r²SCAN gives AcKO2 [R-3m] a static εr of 16.6.
r2SCAN+rVV10 gives CsBe2Cl5 [P31m] a static εr of 5.1.
GGA-PBEsol gives AlGaN2 [P3m1] (+1% biaxial strain in the (11-20) plane) a static εr of 9.6.
r²SCAN gives CdRbF3 [I4/mcm] a static εr of 9.3.
r2SCAN+rVV10 predicts that ZrRa2Se4 [Pnma] has a static εr of 18.2.
r2SCAN+rVV10 predicts that AlSiCN [P3m1] has a static εr of 9.4.
GGA-PBE predicts that Hf3TiO8 [P-43m] has a static εr of 31.5.
LDA predicts that ScInN2 [P-4m2] has a static εr of 12.0.